Simulation summary

Calculations on ZrCoNiZn in F$\bar{4}$3m with PBEsol+DMFT yield an electronic heat capacity coefficient of 11.228 mJ/(mol K²).
Calculations on the (110) surface of C49 TiSi2 in Cmcm (6.8 Å film) with PBEsol+DMFT yield an electronic heat capacity coefficient of 4.524 mJ/(mol K²).
Calculations on Co$_{4}$Pd in R$\bar{3}$m with PBEsol+DMFT yield an electronic heat capacity coefficient of 76.50 mJ/(mol K²).
With PBEsol+DMFT, we obtain for BaNiSe$_{3}$ in P6$_{3}$/mmc an electronic heat capacity coefficient of 8.465 mJ/(mol K²).
Calculations on CaNi$_{2}$P$_{2}$ in I4/mmm with PBEsol+DMFT yield an electronic heat capacity coefficient of 5.850 mJ/(mol K²).
With PBEsol+DMFT, we obtain for ScTi$_{2}$B$_{4}$ in Immm an electronic heat capacity coefficient of 8.953 mJ/(mol K²).
Calculations on Hf$_{2}$Mn$_{3}$Fe in R$\bar{3}$m (-1% uniaxial strain along [0001]) with PBEsol+DMFT yield an electronic heat capacity coefficient of 47.100 mJ/(mol K²).
Calculations on MoPt3 in Pmmn with PBEsol+DMFT yield an electronic heat capacity coefficient of 8.564 mJ/(mol K²).
Calculations on the NbFeNi$_{2}$(100) surface in I4/mmm (3.6 Å film) with PBEsol+DMFT yield an electronic heat capacity coefficient of 34.692 mJ/(mol K²).
With PBEsol+DMFT, we obtain for Co$_{2}$Ni$_{3}$ in I4/mmm an electronic heat capacity coefficient of 104.80 mJ/(mol K²).
Calculations on Co$_{4}$Ni$_{3}$Ga in I4/mmm with PBEsol+DMFT yield an electronic heat capacity coefficient of 115.44 mJ/(mol K²).
With PBEsol+DMFT, we obtain for BaYFe$_{4}$P$_{4}$ in P4/mmm (at 3 GPa) an electronic heat capacity coefficient of 19.94 mJ/(mol K²).
Calculations on MnAl2Si in P63/mmc with PBEsol+DMFT yield an electronic heat capacity coefficient of 5.264 mJ/(mol K²).
With PBEsol+DMFT, we obtain for the Fe$_{3}$B$_{2}$(101) surface in P4/mbm (3.8 Å film) an electronic heat capacity coefficient of 78.60 mJ/(mol K²).
Calculations on Co$_{2}$Pd$_{2}$GaSb in P$\bar{6}$m2 with PBEsol+DMFT yield an electronic heat capacity coefficient of 15.522 mJ/(mol K²).
Calculations on the RhIn$_{2}$(111) surface in Fm$\bar{3}$m (10.9 Å film) with PBEsol+DMFT yield an electronic heat capacity coefficient of 4.143 mJ/(mol K²).
Calculations on IrNiSb in P4/nmm with PBEsol+DMFT yield an electronic heat capacity coefficient of 1.029 mJ/(mol K²).
With PBEsol+DMFT, we obtain for the Hf$_{5}$TiN$_{5}$(100) surface in C2/m (4.7 Å film) an electronic heat capacity coefficient of 15.93 mJ/(mol K²).
With PBEsol+DMFT, we obtain for Nb2WGe2 in P4/mbm an electronic heat capacity coefficient of 7.645 mJ/(mol K²).
With PBEsol+DMFT, we obtain for the FeIr$_{8}$(100) surface in I4/mmm (8.1 Å film) an electronic heat capacity coefficient of 43.812 mJ/(mol K²).
Calculations on VTe$_{3}$ in P2$_{1}$/m with PBEsol+DMFT yield an electronic heat capacity coefficient of 18.228 mJ/(mol K²).
Calculations on PtNiCu2 in P4mm with PBEsol+DMFT yield an electronic heat capacity coefficient of 13.732 mJ/(mol K²).
Calculations on TaTi2S2Se4 in Cm (on the lattice of TaSn2S2Se4) with PBEsol+DMFT yield an electronic heat capacity coefficient of 38.160 mJ/(mol K²).
Calculations on the VIr$_{3}$(0001) surface in P6$_{3}$/mmc (4.3 Å film) with PBEsol+DMFT yield an electronic heat capacity coefficient of 17.868 mJ/(mol K²).
With PBEsol+DMFT, we obtain for Ti$_{2}$N in Pnnm (on the lattice of Zr2N) an electronic heat capacity coefficient of 6.561 mJ/(mol K²).
Calculations on Hf$_{3}$VTe$_{8}$ in R$\bar{3}$m with PBEsol+DMFT yield an electronic heat capacity coefficient of 46.79 mJ/(mol K²).
With PBEsol+DMFT, we obtain for MoPt$_{2}$Au$_{2}$ in P$\bar{3}$m1 an electronic heat capacity coefficient of 13.170 mJ/(mol K²).
With PBEsol+DMFT, we obtain for a (010) surface slab of TaMoSi (about 12 Å thick ({100} on the underlying tetragonal axes), with Ti for the outermost Ta) an electronic heat capacity coefficient of 8.109 mJ/(mol K²).
Calculations on CaFe$_{2}$Si$_{2}$ in I4/mmm (-1% uniaxial strain along [001]) with PBEsol+DMFT yield an electronic heat capacity coefficient of 17.250 mJ/(mol K²).
With PBEsol+DMFT, we obtain for Co$_{2}$CuIn$_{2}$ in I4/mmm (-1.2% uniaxial strain along [100]) an electronic heat capacity coefficient of 88.30 mJ/(mol K²).
With PBEsol+DMFT, we obtain for Ba$_{4}$NiP in P2/m (on the lattice of Ba4PtP) an electronic heat capacity coefficient of 8.826 mJ/(mol K²).
Calculations on RuAlC in P2$_{1}$/m with PBEsol+DMFT yield an electronic heat capacity coefficient of 1.767 mJ/(mol K²).